DFT results

Within r²SCAN+rVV10, LiTl2InCl6 in Fm-3m, No. 225 is found to have a rate of change of the band gap with pressure of 61.2 meV/GPa, a calculated band-gap deformation potential dE_g/d ln V of -1.95 eV, a calculated dE_g^dir/d ln V of -2.00 eV and a bulk modulus B of 31.8 GPa.